DFT results

Sr₂ScSbO₆ (P2₁/c) by the RPA on the volume (on r2SCAN's orbitals) → RPA equilibrium volume 12.94 Å³/atom